Computed values

Q: What does DFT-r2SCAN give for RbSm2CuS4 [Cmcm]?
A: The maximum phonon frequency is 330 cm-1, the highest LO phonon frequency at Γ is 326 cm-1, the phonon band centre is 166 cm-1, the Debye temperature θD from the average phonon frequency is 318 K, the widest gap in the phonon density of states is 30 cm-1 and the energy of zero-point lattice vibrations is 30.8 meV per atom.

Q: What does DFT-HSE06 give for Y3Hg2Ga [No. 123] (on the lattice of Y3Au2Ga) (remark: without LO-TO splitting)?
A: The maximum zone-center phonon frequency (no LO-TO splitting) is 173 cm-1.

Q: What does DFT-r2SCAN give for the Y2Cu(SO4)2(TeO3)2 (010) surface [No. 2] (O-terminated, with O and Te beneath)?
A: The local moment on the copper atoms nearest the surface is 0.69 μ_B.

When CdCr2Se4 (Fd-3m) is measured, the static permittivity is 10.28 (spinel, 300 K).
Task: estimate the PBE+U result for CdCr2Se4 spinel.
Answer: low-frequency dielectric constant 14.2